DFT results

Ba3CaN2O in P4/mmm was studied in GGA-PBE, where its unit cell volume (Z = 1) equals 174.0 Å³.

VB3 in R-3m was studied in TM, where its unit cell volume (hexagonal axes, Z = 6) equals 198.7 Å³ and its volume per atom equals 8.280 Å³.

Within GGA-PBE, monoclinic Pt$_3$NiGeSi$_3$ in Pm is found to have a unit cell volume of 119.7 Å³ and a number of formula units Z of 1.

Within PET-OMat-S (machine-learned potential), rhombohedral CdAlBSnO$_6$ in R3 is found to have a unit cell volume (hexagonal axes, Z = 3) of 360.5 Å³.

Within r2SCAN+D3(BJ)-ATM, orthorhombic SnCa$_2$Se$_2$S$_2$ in Pbam is found to have a unit cell volume of 338.1 Å³ and a number of formula units Z of 2.

CdZn5S6 in P3m1 was studied in PBE+D3, where its unit cell volume equals 245.7 Å³ and its number of formula units Z equals 1.

Within r²SCAN, orthorhombic Fe$_4$CsTe$_4$ in Imm2 is found to have a unit cell volume of 1148 Å³ and a number of formula units Z of 4.

Within r2SCAN+U, monoclinic V$_2$LiNaO$_4$ in C2/m is found to have a unit cell volume of 155.0 Å³ and a number of atoms in the cell of 16.

cubic CoMnZrGe in F-43m was studied in GGA-PBEsol, where its unit cell volume equals 212.3 Å³ and its number of atoms in the cell equals 16.

rhombohedral Tl$_6$Hg in R-3 was studied in r²SCAN, where its unit cell volume (hexagonal axes) equals 618.9 Å³ and its number of formula units Z equals 3.

hexagonal CuPdSr$_2$As$_2$ in P-6m2 was studied in r²SCAN, where its unit cell volume (6 atoms) equals 138.5 Å³ and its volume per atom equals 23.08 Å³.

tetragonal Au$_2$Mg$_2$Ba in I4/mmm was studied in vdW-DF3-opt2, where its unit cell volume (10 atoms) equals 250.4 Å³.

Within TM, rhombohedral BeK$_2$Rb$_2$AsP in R3m is found to have a unit cell volume (hexagonal axes) of 721.6 Å³ and a number of atoms in the cell of 21.

Within GGA-PBE, Na2ZnO2 in P21/c is found to have a unit cell volume of 272.7 Å³, a number of formula units Z of 4 and a volume per atom of 13.64 Å³.

ReO3-type WO$_3$ was studied in r²SCAN, where its unit cell volume (Z = 1) equals 54.72 Å³ and its volume per atom equals 13.68 Å³.

Within LDA, monoclinic ordered Zr$_{0.5}$Ti$_{0.5}$Te$_2$ in C2/m is found to have a unit cell volume of 324.6 Å³, a number of atoms in the cell of 12 and a volume per atom of 27.05 Å³.

Be4TeSe3 in P-43m was studied in rSCAN, where its unit cell volume (8 atoms) equals 147.8 Å³ and its volume per atom equals 18.47 Å³.

NbBr4F in I-4 was studied in vdW-DF-cx, where its unit cell volume equals 1444 Å³ and its number of formula units Z equals 8.

Within HSE06, hexagonal ZnAgIn in P-6m2 is found to have a unit cell volume (Z = 1) of 59.14 Å³.

Within r²SCAN, Nb12N13 in P63/m is found to have a unit cell volume (Z = 2) of 546.0 Å³ and a volume per atom of 10.92 Å³.

Within PET-OMat-S (machine-learned potential), rhombohedral Pb$_4$Fe$_3$Ru in R3 (remark: doubtful: it relaxed to a cell whose proportions differ from the given one's by over 8%) is found to have a unit cell volume (hexagonal axes) of 483.7 Å³ and a number of atoms in the cell of 24.

monoclinic Sn$_7$Si$_2$C$_3$ in Cm was studied in GGA-PBEsol, where its unit cell volume equals 526.9 Å³ and its number of atoms in the cell equals 24.

Cr2GaGe in P21 was studied in r²SCAN, where its unit cell volume (Z = 2) equals 119.5 Å³ and its volume per atom equals 14.94 Å³.

Within OFR2, tetragonal Zn$_2$PdMo in P4/mmm is found to have a unit cell volume of 56.45 Å³ and a number of atoms in the cell of 4.